PBEsol predicts that Cd5ZnS5Se (P2) has a conventional cell volume of 291.6 Å³ and a number of formula units Z of 1.
r2SCAN predicts that Ba2AgTeO6 (I4/mmm) has a conventional cell volume (Z = 2) of 293.0 Å³ and a volume per atom of 14.65 Å³.
r²SCAN+rVV10 predicts that GdIrCl6 (gadolinium iridium chloride) (C2) has a conventional cell volume (16 atoms) of 403.0 Å³ and a volume per atom of 25.19 Å³.
r²SCAN+rVV10 predicts that La5GaTe8 (lanthanum gallium telluride) (I-4) has a conventional cell volume of 902.2 Å³, a number of atoms in the cell of 28 and a volume per atom of 32.22 Å³.
MS2 predicts that BeAu intermetallic (Pm-3m) has a conventional cell volume (2 atoms) of 24.97 Å³.
PBEsol gives Ca4Ir4Ga2SiGe (I4mm) a conventional cell volume of 482.0 Å³ and a number of formula units Z of 2.
r2SCAN predicts that ZnIn intermetallic (P21/m) has a conventional cell volume (4 atoms) of 83.08 Å³.
SevenNet-0+D3(BJ) (machine-learned potential) gives BiSbS3 (P21/m) a conventional cell volume of 243.0 Å³ and a number of atoms in the cell of 10.